First-principles data

When Sc3Tl (space group Pm-3m, cubic) is calculated with optPBE-vdW, the unit cell volume (4 atoms) is 92.89 Å³.